Calculated properties

rubidium hexachloroplumbate [Fm-3m] by r²SCAN → volume of the conventional unit cell (36 atoms) 1084 Å³, volume per atom 30.11 Å³
Hf4GaC2 [R-3m] by r²SCAN → unit cell volume (hexagonal axes) 683.3 Å³, number of atoms in the cell 42, volume per atom 16.27 Å³
GaTaO4 [Cmc21] by GGA-PBE → volume of the conventional unit cell 311.3 Å³, number of formula units Z 4
BaZrNbSe5 [C2/m] by r2SCAN+rVV10 → unit cell volume (128 atoms) 3574 Å³
SrYMg2 [P4/mmm] by r²SCAN → unit cell volume 126.2 Å³, number of formula units Z 1, volume per atom 31.56 Å³
rock-salt YN [Fm-3m] by GGA-PBE → volume of the conventional unit cell (8 atoms) 118.0 Å³, volume per atom 14.76 Å³
Pd5Se4 [P2] by r²SCAN → volume of the conventional unit cell (9 atoms) 183.7 Å³
LiPd2Sn [Fm-3m] by BEEF-vdW → unit-cell volume (Z = 4) 261.6 Å³
In2GaSb3 [P3m1] by PET-OMAD-S (machine-learned potential) → volume of the unit cell 195.4 Å³, number of atoms in the cell 6
TaReC [P4/nmm] by r²SCAN → conventional cell volume (6 atoms) 74.22 Å³
SmAu2Sn [Fm-3m] by r²SCAN → unit-cell volume (Z = 4) 353.4 Å³
Ba2CaP2 [P21/c] by r2SCAN+rVV10 → cell volume V (Z = 4) 661.4 Å³
Ru2GaAl [P4/mmm] by GGA-PBEsol → unit cell volume 53.08 Å³, number of formula units Z 1
Zr2Ti2Zn2GaSi [C222] by r²SCAN → cell volume V (Z = 2) 265.5 Å³
Sr6SnPbO2 [Fm-3m] by GGA-PBE → cell volume (Z = 4) 1122 Å³
Ni2(AsO4)F [Cc] by r2SCAN+U → unit-cell volume (64 atoms) 732.8 Å³, volume per atom 11.45 Å³
Ca5LaTl6 [Cmmm] by r²SCAN → cell volume V (Z = 2) 700.8 Å³, volume per atom 29.20 Å³
2H-WSe2 [P63/mmc] by GFN1-xTB (tight binding) → cell volume 113.1 Å³, number of atoms in the cell 6, volume per atom 18.85 Å³
Cd3Zn2Se4Te [Cm] by GGA-PBE → unit cell volume (20 atoms) 567.2 Å³
Zr3CuAu2Ga3Sn3 [P-1] by MACE-MPA-0 (machine-learned potential) → unit cell volume 230.5 Å³, number of formula units Z 1
ZrRhPdAl [I-4m2] by LDA → unit cell volume (8 atoms) 123.0 Å³, volume per atom 15.38 Å³
Rb2HgTe2 [Ibam] by r2SCAN+rVV10 → unit cell volume (20 atoms) 819.0 Å³, volume per atom 40.95 Å³
NaWMoO6 [P4mm] by r²SCAN → cell volume V (9 atoms) 112.3 Å³
V5Se4 [I4/m] by SevenNet-0 (machine-learned potential) → cell volume (Z = 2) 287.8 Å³, volume per atom 15.99 Å³